DFT results

With DFT-r2SCAN, we obtain for Mo3RuB3 (Cmcm) a unit cell volume of 305.2 Å³ and a number of formula units Z of 4.

With rigid-ion Morse (force field), we obtain for Mg5ZnO6 (P31m) a unit cell volume of 143.9 Å³ and a number of formula units Z of 1.

With DFT-PBEsol, we obtain for Ti2VPd12 (I4/m, #87) a unit cell volume of 434.8 Å³ and a number of formula units Z of 2.

With DFT-PBEsol, we obtain for K2CdGeSe4 (I-42m, #121) a unit cell volume of 426.6 Å³, a number of formula units Z of 2 and a volume per atom of 26.66 Å³.

With r²SCAN+rVV10, we obtain for Ca2Si3 (C2/m, #12) a unit cell volume (Z = 2) of 228.9 Å³.

With DFT (LDA), we obtain for Hf2CrMn (Fm-3m, #225) a unit cell volume (16 atoms) of 242.7 Å³.

With r²SCAN+rVV10, we obtain for InGa2Se4 (Cc, #9) a unit cell volume (Z = 8) of 1500 Å³ and a volume per atom of 26.79 Å³.

Calculations on TaW4 (I4/m, #87) with vdW-DF-cx yield a unit cell volume (10 atoms) of 160.2 Å³.

Calculations on InMo (Pm-3m, #221) with DFT-PBEsol yield a unit cell volume of 34.82 Å³ and a number of atoms in the cell of 2.

Calculations on Sn4O5 (I4/m, #87) with DFT-r2SCAN yield a unit cell volume of 288.9 Å³, a number of formula units Z of 2 and a volume per atom of 16.05 Å³.

Calculations on Sc3CoGa3Ge2 (P-62m, #189) with PET-MAD-S 1.6 (machine-learned potential) yield a unit cell volume (Z = 1) of 149.8 Å³ and a volume per atom of 16.64 Å³.

With SOGGA, we obtain for LiCa3Ru2Ga6 (R3m, #160) a unit cell volume (hexagonal axes, Z = 3) of 639.2 Å³ and a volume per atom of 17.76 Å³.

Calculations on MgGeTe2 (R-3m, #166) with PET-OMat-S (machine-learned potential) yield a unit cell volume (hexagonal axes, Z = 3) of 325.5 Å³ and a volume per atom of 27.13 Å³.

Calculations on BiMgO3 (R3, #146) with DFT-r2SCAN yield a unit cell volume (hexagonal axes) of 378.0 Å³ and a number of atoms in the cell of 30.

With SevenNet-0+D3(BJ) (machine-learned potential), we obtain for BaSiSe3 (C2/m, #12) a unit cell volume of 571.8 Å³ and a number of atoms in the cell of 20.

With DFT-r2SCAN, we obtain for Ag2ZnSiS2Te2 (Fmm2) a unit cell volume of 806.3 Å³ and a number of formula units Z of 4.

Calculations on CuFe2Sb2O8 (P-1) with PBE+U yield a unit cell volume (Z = 1) of 169.7 Å³ and a volume per atom of 13.05 Å³.

With DFT-PBEsol, we obtain for Cd3PBr2Cl (Pm, #6) a unit cell volume of 224.8 Å³ and a number of atoms in the cell of 7.

Calculations on BaRuRhGe2 (I-4m2, #119) with revTPSS yield a unit cell volume of 203.5 Å³ and a number of atoms in the cell of 10.

With DFT-r2SCAN, we obtain for CsAuGa (Cmce, #64) a unit cell volume (Z = 8) of 787.2 Å³.

With r²SCAN+rVV10, we obtain for TaReSi (P-62m, #189) a unit cell volume (9 atoms) of 131.8 Å³ and a volume per atom of 14.64 Å³.

Calculations on Mn5FePt2Ni8 (P-1, #2) with DFT-PBEsol yield a unit cell volume of 187.2 Å³, a number of formula units Z of 1 and a volume per atom of 11.70 Å³.

Calculations on MoRhPt2 (Pmm2) with DFT-r2SCAN yield a unit cell volume (4 atoms) of 59.32 Å³ and a volume per atom of 14.83 Å³.

Calculations on LaIrCoSi2 (I-4m2, #119) with rMS-RPBEl yield a unit cell volume of 167.2 Å³, a number of formula units Z of 2 and a volume per atom of 16.72 Å³.